Computed values

Compound; Symmetry; Functional; Result
CaMg2NAs; P4/mmm; MS2; "cell volume 84.91 Å³; number of atoms in the cell 5; volume per atom 16.98 Å³"
barium silver phosphide (Ba4AgP); P2/m; GGA-PBEsol; "cell volume 289.3 Å³; number of atoms in the cell 6"